First-principles data

- amorphous Fe69Si16Ta10P5: r2SCAN (remark: a learned potential made the glass) harmonic heat capacity (500 K) 0.390 J/(g K), harmonic heat capacity (600 K) 0.395 J/(g K)
- amorphous Sb19As9Te65Se7: r2SCAN+rVV10 (remark: a learned potential made the glass) harmonic heat capacity (500 K) 0.209 J/(g K), harmonic heat capacity (600 K) 0.209 J/(g K)
- melt-quenched amorphous Si52H48 (2.115 g/cm3): r2SCAN+rVV10 (remark: a learned potential made the glass) harmonic heat capacity (100 K) 0.336 J/(g K), harmonic heat capacity (150 K) 0.522 J/(g K), harmonic heat capacity (200 K) 0.690 J/(g K), harmonic heat capacity (250 K) 0.829 J/(g K), harmonic heat capacity (300 K) 0.940 J/(g K), harmonic heat capacity (400 K) 1.10 J/(g K)
- amorphous Al50Si50 oxynitride with 7% N: r2SCAN+rVV10 (remark: a learned potential made the glass) harmonic heat capacity (100 K) 0.240 J/(g K), harmonic heat capacity (150 K) 0.402 J/(g K), harmonic heat capacity (200 K) 0.543 J/(g K), harmonic heat capacity (250 K) 0.660 J/(g K), harmonic heat capacity (300 K) 0.756 J/(g K), harmonic heat capacity (400 K) 0.897 J/(g K)
- a-W64Ni36 (at.%): r2SCAN (remark: a learned potential made the glass; some cells are partly ordered) harmonic heat capacity (500 K) 0.176 J/(g K), harmonic heat capacity (600 K) 0.177 J/(g K)
- amorphous Zr76Fe24: r2SCAN (remark: a learned potential made the glass) harmonic heat capacity (100 K) 0.220 J/(g K), harmonic heat capacity (150 K) 0.260 J/(g K), harmonic heat capacity (200 K) 0.277 J/(g K), harmonic heat capacity (250 K) 0.285 J/(g K), harmonic heat capacity (300 K) 0.290 J/(g K), harmonic heat capacity (400 K) 0.295 J/(g K)
- melt-quenched amorphous (HfO2)0.59(Ta2O5)0.139(MgO)0.205(Al2O3)0.066: r2SCAN+rVV10 (remark: a learned potential made the glass) harmonic heat capacity (100 K) 0.129 J/(g K), harmonic heat capacity (150 K) 0.196 J/(g K), harmonic heat capacity (200 K) 0.250 J/(g K), harmonic heat capacity (250 K) 0.291 J/(g K), harmonic heat capacity (300 K) 0.321 J/(g K), harmonic heat capacity (400 K) 0.361 J/(g K)
- melt-quenched amorphous Si0.28Sr0.26Al0.23Zr0.23O0.75N0.59: r2SCAN+rVV10 (remark: a learned potential made the glass) harmonic heat capacity (500 K) 0.636 J/(g K), harmonic heat capacity (600 K) 0.665 J/(g K)